Computed values

crystal & symmetry & case & method & remark & result \\
\hline
YPtAs & P63/mmc & - & PBEsol+SOC & - & temperature coefficient of resistance (TCR) at 300 K 0.35 % per K; specific electrical resistance at 77 K 11 μΩ-cm; lowest 8 nm nanowire resistivity among the three axes at 300 K 55 μΩ-cm; electronic mean free path λ at T = 300 K weighted by contribution to the current 7.4 nm; Drude relaxation time at 300 K 11 fs; electronic contribution to the thermal conductivity at 300 K (Wiedemann–Franz law) 14 W m⁻¹ K⁻¹ \\
Hf$_{2}$N$_{2}$Se & P6$_{3}$/mmc & N vacancy & r2SCAN with HSE06 band edges & further charges may be stable & zero-phonon line for electron capture in charge state +2 1.07 eV; relaxation energy E$_{rel}$ (electron capture, initial charge +2) 0.39 eV; average vibrational quantum for electron capture by a centre of charge +2 37 meV; lower bound on the Huang–Rhys factor S for electron capture in charge state +2 10.6; classical barrier for nonradiative electron capture in the +2 charge state 0.30 eV; emission peak energy for radiative electron capture in charge state +2 0.68 eV \\
Sc$_{2}$CoNi & P4/mmm & - & r2SCAN & - & atomic volume 15.6 Å^3/atom \\
C8H7ClO2 & P21/c & - & r2SCAN+rVV10 & - & ΔE(VB1–VB2) 0.00 eV \\
Ag2CuTaTe4 & P-42m & - & r2SCAN+SOC & - & relaxation-time-normalized electrical conductivity of the undoped crystal at 600 K 4.8e-05 ×10¹⁸ per Ω m s; relaxation-time-normalized electrical conductivity of the undoped crystal at 900 K 0.0047 ×10¹⁸ per Ω m s \\
MgCr2Pt9 & P4/mmm & - & r2SCAN & - & total magnetic moment per atom 0.00 μB/atom \\
Cs$_{2}$NaCrF$_{6}$(110) surface & Fm$\bar{3}$m & slab thickness = 9.2 Å & HSEsol & - & calculated VBM–CBM gap 4.98 eV \\
SrHgO$_{2}$ & R$\bar{3}$m & at a temperature of 300 K & r2SCAN & - & phonon thermal conductivity along the a axis 9.8 W m⁻¹ K⁻¹; lattice contribution to the b-axis thermal conductivity 9.8 W m⁻¹ K⁻¹; c-axis lattice thermal conductivity 16 W m⁻¹ K⁻¹ \\